Simulation summary

TaWS4 in P-6m2, no. 187 by optB86b-vdW => total magnetic moment 0.00 μB per formula unit
Y3Si2 in P4/mbm, no. 127 by r2SCAN meta-GGA (remark: the magnetic order is undecided) => total magnetic moment 0.69 μB per formula unit
KNiSbBr2Cl4 in C2, no. 5 by M05 (remark: another spin order may be lower) => total magnetic moment 2.00 μB per formula unit
GaMo4Te4Se4 in F-43m, no. 216 by r2SCAN meta-GGA => total magnetic moment 1.00 μB per formula unit
Ce2Co15Ni2 in R-3m, no. 166 by r2SCAN meta-GGA => total magnetic moment 24.05 μB per formula unit
MgP4O11 in P-1, no. 2 by r2SCAN+rVV10 => total magnetic moment 0.00 μB per formula unit
PbSc2Se4 in Pnma, no. 62 by HSE06 hybrid DFT => total magnetic moment 0.00 μB per formula unit
RaCa2F6 in Immm, no. 71 by HSE06 hybrid DFT => total magnetic moment 0.00 μB per formula unit
MnVCo6Si4 in C2/m, no. 12 by BLYP (remark: another spin order may be lower) => total magnetic moment 9.29 μB per formula unit
LiBe2InTe4 in Pc, no. 7 by HSE06 hybrid DFT => total magnetic moment 0.00 μB per formula unit
SrAg2S2 in I41/amd, no. 141 by r2SCAN+rVV10 => total magnetic moment 0.00 μB per formula unit
CaHg2P2 in P-3m1 by r2SCAN meta-GGA => total magnetic moment 0.00 μB per formula unit
Ti13W2O32 in Pmm2, no. 25 by r2SCAN+U => total magnetic moment 0.00 μB per formula unit
BaCuH3 in Pm-3m, no. 221 by r2SCAN meta-GGA => total magnetic moment 0.00 μB per formula unit
B20 FeGe by optB86b-vdW => total magnetic moment 1.03 μB per formula unit
LaBiFe2O6 in R32, no. 155 by DFT (PBE) (remark: another spin order may be lower) => total magnetic moment 6.49 μB per formula unit
Nb7C2 in R-3m by r2SCAN meta-GGA => total magnetic moment 0.00 μB per formula unit
Fe4Co5Ge2 in P-4m2, no. 115 by r2SCAN meta-GGA => total magnetic moment 19.04 μB per formula unit
Zr4VC4 in I4/m, no. 87 by r2SCAN meta-GGA (remark: another spin order may be lower) => total magnetic moment 1.08 μB per formula unit
NaIn2Cl3 in Cmmm by r2SCAN+rVV10 => total magnetic moment 0.00 μB per formula unit
Cs2WO4 in Fd-3m, no. 227 by r2SCAN+rVV10 => total magnetic moment 0.00 μB per formula unit
MnAg11O2 in C2/m, no. 12 by r2SCAN meta-GGA => total magnetic moment 0.00 μB per formula unit
BaV10O17 in C2/c, no. 15 by r2SCAN+U (remark: the magnetic order is undecided) => total magnetic moment 10.00 μB per formula unit
Ti9CuC6Sb2 in C2/m, no. 12 by DFT (PBEsol) => total magnetic moment 0.00 μB per formula unit
Gd2Cu2Sn in P4/mbm, no. 127 by r2SCAN meta-GGA => total magnetic moment 15.54 μB per formula unit
cubic CsMnF3 in Pm-3m by r2SCAN+U => total magnetic moment 0.00 μB per formula unit
Li4PbO4 in Cmcm by r2SCAN meta-GGA => total magnetic moment 0.00 μB per formula unit
CsAu4Sn2 in Cmme, no. 67 by r2SCAN meta-GGA => total magnetic moment 0.00 μB per formula unit
Sc6ReO12 in R-3 by r2SCANh (remark: the magnetic order is undecided) => total magnetic moment 0.00 μB per formula unit
Cr3WO6 in R-3 by r2SCAN+U => total magnetic moment 0.00 μB per formula unit
HfPH in P63/mmc, no. 194 by DFT (PBE) => total magnetic moment 0.00 μB per formula unit
YNiAl in P-62m, no. 189 by r2SCAN meta-GGA => total magnetic moment 0.00 μB per formula unit